Simulation summary

r²SCAN+U run on triclinic Li2 Ni1 O8 W2 (space group P-1, #2), absolute temperature 600 K finished: κL ∥ a (within one 100 nm grain) = 2.6 W/(m K), b-axis lattice thermal conductivity of a single 100 nm grain = 2.4 W/(m K), κL ∥ c (within one 100 nm grain) = 2.4 W/(m K)
DFT-r2SCAN run on Nd2MoO4(SeO3)2 (space group P-1), at 600 K finished: κL ∥ a (within one 100 nm grain) = 1.4 W/(m K), b-axis lattice thermal conductivity of a single 100 nm grain = 1.5 W/(m K), κL ∥ c (within one 100 nm grain) = 1.2 W/(m K)
DFT-r2SCAN run on monoclinic indium tantalate (space group C2/m, #12), absolute temperature 300 K finished: κL ∥ a (within one 100 nm grain) = 3.2 W/(m K), b-axis lattice thermal conductivity of a single 100 nm grain = 7.1 W/(m K), κL ∥ c (within one 100 nm grain) = 2.9 W/(m K)
DFT-r2SCAN run on tetragonal Ba1 F1 Ga1 O4 Sr2 (space group I4/mcm, #140), absolute temperature 300 K finished: κL ∥ a (within one 100 nm grain) = 2.2 W/(m K), b-axis lattice thermal conductivity of a single 100 nm grain = 2.2 W/(m K), κL ∥ c (within one 100 nm grain) = 2.3 W/(m K)